{"formula": "Zr6MnY17O36", "sg": "No. 1", "xc": "DFT-r2SCAN", "remark": "the magnetic order is undecided", "max. atomic moment [Bohr magnetons]": 4.23, "μ0M [T]": 0.08, "magnetic energy difference ΔE = E_other − EFM (lowest-energy other order) [meV per magnetic atom]": 0.0}
{"formula": "CuV7K4As8", "sg": "No. 5", "xc": "DFT-r2SCAN", "max. atomic moment [Bohr magnetons]": 1.90, "μ0M [T]": 0.20, "Fermi-level spin polarization magnitude [%]": 96}
{"formula": "Ba3CdCo2O6", "sg": "C2", "xc": "r²SCAN+U", "max. atomic moment [Bohr magnetons]": 2.40, "μ0M [T]": 0.00, "magnetic energy difference ΔE = E_other − EFM (lowest-energy other order) [meV per magnetic atom]": -39}
{"formula": "Cr2O3", "sg": "R-3c", "xc": "DFT-r2SCAN", "max. atomic moment [Bohr magnetons]": 2.35, "μ0M [T]": 0.00, "magnetic energy difference ΔE = E_other − EFM (lowest-energy other order) [meV per magnetic atom]": -73, "experimental value": "ordered moment = 2.76 μB (corundum, for Cr, extrapolated to 0 K)"}
{"formula": "IrHfPtO6", "sg": "No. 102", "xc": "DFT-r2SCAN", "max. atomic moment [Bohr magnetons]": 0.42, "μ0M [T]": 0.11, "magnetic energy difference ΔE = E_other − EFM (lowest-energy other order) [meV per magnetic atom]": 8}
{"formula": "NiCoMnMg3", "sg": "No. 216", "xc": "DFT-r2SCAN", "max. atomic moment [Bohr magnetons]": 3.36, "μ0M [T]": 0.00, "Fermi-level spin polarization magnitude [%]": 0.00, "magnetic energy difference ΔE = E_other − EFM (lowest-energy other order) [meV per magnetic atom]": -13}
{"formula": "FeBi3O7", "sg": "No. 4", "xc": "r²SCAN+U", "max. atomic moment [Bohr magnetons]": 3.89, "μ0M [T]": 0.00, "magnetic energy difference ΔE = E_other − EFM (lowest-energy other order) [meV per magnetic atom]": -35}
{"formula": "V4N3", "sg": "No. 139", "xc": "DFT-r2SCAN", "max. atomic moment [Bohr magnetons]": 0.80, "μ0M [T]": 0.00, "Fermi-level spin polarization magnitude [%]": 0.00}
{"formula": "Y7Na2", "sg": "No. 164", "xc": "r²SCAN+rVV10", "remark": "the magnetic order is undecided", "max. atomic moment [Bohr magnetons]": 0.39, "μ0M [T]": 0.10, "Fermi-level spin polarization magnitude [%]": 8, "magnetic energy difference ΔE = E_other − EFM (lowest-energy other order) [meV per magnetic atom]": 1.8}
{"formula": "Ni3LiO4", "sg": "No. 12", "xc": "r²SCAN+U", "max. atomic moment [Bohr magnetons]": 1.66, "μ0M [T]": 0.17, "magnetic energy difference ΔE = E_other − EFM (lowest-energy other order) [meV per magnetic atom]": -48}
{"formula": "Sn5Mn9Nb5Ti", "sg": "No. 82", "xc": "DFT-r2SCAN", "max. atomic moment [Bohr magnetons]": 3.51, "μ0M [T]": 0.89, "Fermi-level spin polarization magnitude [%]": 19, "magnetic energy difference ΔE = E_other − EFM (lowest-energy other order) [meV per magnetic atom]": 74}
{"formula": "Cu2AgSbO4", "sg": "No. 2", "xc": "r²SCAN+rVV10", "remark": "the magnetic order is undecided", "max. atomic moment [Bohr magnetons]": 0.64, "μ0M [T]": 0.10, "Fermi-level spin polarization magnitude [%]": 60, "magnetic energy difference ΔE = E_other − EFM (lowest-energy other order) [meV per magnetic atom]": 0.0}